Simulation summary

Within r2SCAN+rVV10, In3PS3 (#31) (at 300 kelvin) is found to have a third- to second-order force ratio F3/F2 in percent at classical thermal displacements of 19, a percent of heat-carrying phonon scattering due to four-phonon processes of 30 and a wave-like tunneling share of κL in percent of 3.

Co8Pt3 (#12) was studied in DFT-r2SCAN, where its Fermi-level DOS projected onto Co 3d orbitals (per eV per Co atom) equals 0.86 and its Fermi-level DOS projected onto Pt 5d orbitals (per eV per Pt atom) equals 0.30.

Within r2SCAN+D4+SOC, Rb2SrCdP2 (#115) is found to have a formation energy per atom of -0.66 eV atom⁻¹.

Ti2AsSe6 (C2/m) was studied in r2SCAN+rVV10, where its imaginary part of the interband dielectric function at 0.5 eV equals 16, its imaginary part of the interband dielectric function at 0.75 eV equals 13, its imaginary part of the interband dielectric function at 1 eV equals 21, its imaginary part of the interband dielectric function at 1.25 eV equals 18, its imaginary part of the interband dielectric function at 1.5 eV equals 9.9 and its imaginary part of the interband dielectric function at 2 eV equals 8.5.

Within DFT-r2SCAN, YSc5In4 (#123) is found to have an electric field gradient (EFG) Vzz at yttrium nuclei of -1.03 ×10²¹ V/m² and a quadrupole asymmetry parameter for yttrium of 0.00.

Sr5Pd2Ag (#140) was studied in DFT-r2SCAN, where its intraband plasma frequency equals 2.43 eV, its Fermi velocity vF (rms) equals 3.23 ×10⁵ m/s, its product of resistivity and mean free path equals 29.1 ×10⁻¹⁶ Ω m², its minimum plasma frequency equals 2.25 eV, its largest principal plasma frequency equals 2.74 eV and its resistivity–mean free path product along the best axis equals 22.8 ×10⁻¹⁶ Ω m².

Within DFT-r2SCAN, Pd12Cu3Au (#123) is found to have a mean atomic volume of 14.5 Å^3/atom.

LiTl2MnF6 (#139) was studied in DFT-HSE06, where its calculated band gap equals 3.04 eV.

WMoRuIr5 (#25) was studied in DFT-r2SCAN, where its density ρ equals 19.28 g/cm³, its mean nearest-neighbor separation equals 2.719 Å, its lattice constant a equals 3.857 Å, its cell parameter along the b axis equals 3.883 Å, its lattice parameter c equals 7.717 Å and its average nearest-neighbor distance at the 12-coordinate W site equals 2.733 Å.

Within r2SCAN+rVV10, Ba19Se21 (#12) is found to have a net magnetic moment μ of 0.00 μ_B/atom.

ordered Mg2Ge0.5Si0.5 (#123) was studied in DFT-r2SCAN, where its band gap pressure coefficient equals -18.6 meV/GPa, its calculated band gap volume deformation potential equals 1.06 eV, its calculated change in the smallest direct energy gap per unit volumetric strain equals 0.92 eV and its K equals 57.0 GPa.

Hf6Al3CN2 (#12) was studied in DFT-HSE06 (remark: doubtful), where its ΔE_mix vs. R-3m Hf2AlN and R-3m Hf2AlC equals -23.86 meV/atom.

CsRbV2N4 (F-43m) (-3.6% biaxial strain in the (001) plane, other dimensions held) was studied in DFT-HSE06, where its calculated band gap equals 1.41 eV.

Holes in CdIn4As4Se (R3m) was studied in r2SCAN+SOC (remark: The undoped crystal's own electrons and holes change the coefficient by 10 μV/K or more up to 10¹⁸ per cm³ at 300 K, up to 10¹⁹ at 600 K and up to 10²⁰ at 900 K, and the second set's often at heavier doping and lower temperature too. Those values, of which some even have their sign reversed, hang on the gap, and on giving electrons and holes the same relaxation time. r2SCAN usually makes a gap too narrow. HSE06 gives these bands a gap of 0.35 eV), where its max. power factor/τ (T = 300 K) equals 4.6 ×10¹⁰ W/(m K² s) and its max. power factor/τ (T = 600 K) equals 14 ×10¹⁰ W/(m K² s).

CeAsS (#62) was studied in DFT-r2SCAN, where its electric field gradient (EFG) Vzz at arsenic nuclei equals -30.4 ×10²¹ V/m², its quadrupole asymmetry parameter for arsenic equals 0.29, its absolute value of the nuclear quadrupole coupling constant of arsenic equals 229 MHz, its maximum arsenic nuclear quadrupole resonance (NQR) frequency equals 116 MHz, its electric field gradient (EFG) Vzz at sulfur nuclei equals -1.60 ×10²¹ V/m² and its quadrupole asymmetry parameter for sulfur equals 0.35.

Within r2SCAN+U, TiW(PO4)3 (R3c) is found to have a distance to the convex hull of 7 meV/atom and a density ρ of 3.71 g/cm³.

As2Te5 (#43) was studied in r2SCAN+rVV10, where its density ρ equals 5.15 g/cm³, its decomposition energy (negative if stable) equals 113 meV/atom and its energy of cohesion equals 2.55 eV atom⁻¹.

C11H8IN3O (#2) was studied in r2SCAN+rVV10, where its calculated band gap equals 2.24 eV.

Within r2SCAN+SOC, electrons in brownmillerite Sr2In2O5 (#46) is found to have a Seebeck coefficient at room temperature and a carrier concentration of 1e+18 cm⁻³ of -350 μV K⁻¹, a Seebeck coefficient at room temperature and a carrier concentration of 1e+19 cm⁻³ of -166 μV K⁻¹ and a Seebeck coefficient at room temperature and a carrier concentration of 1e+20 cm⁻³ of -47 μV K⁻¹.

NbVW14 (#65) was studied in DFT-r2SCAN, where its absorption cross section per unit volume of a small sphere in water from 400 to 700 nm equals 11 μm²/μm³ and its absorption cross section per unit volume of a small sphere in water from 700 to 1350 nm equals 4.5 μm²/μm³.

Within r2SCAN+rVV10, I4/mmm TaNi2(001) on P6422 TaSi2(10-10) is found to have a work of separation (WoS) of 4.63 J m⁻², a minimum interfacial distance of 2.10 Å and a contact potential difference Φ(TaNi2) − Φ(TaSi2) of 0.71 eV.

Within DFT-r2SCAN, Rh14IrZn (#38) is found to have a Fermi-level density of states g(EF) in the presence of SOC of 1.23 per eV per atom and a cohesive energy with SOC of 5.12 eV atom⁻¹.

Within WC, V4Co5Sb5 (#82) (+2% (100) biaxial strain, out-of-plane dimension fixed) (remark: doubtful) is found to have a CBM effective mass of 1.10 m0.

Within DFT-r2SCAN, Nb2WCo9 (#123) is found to have a Nb spin moment magnitude (with SOC) of 0.31 Bohr magnetons, a W spin moment magnitude (with SOC) of 0.27 Bohr magnetons and a net μ_spin (SOC) of 4.57 μB per formula unit.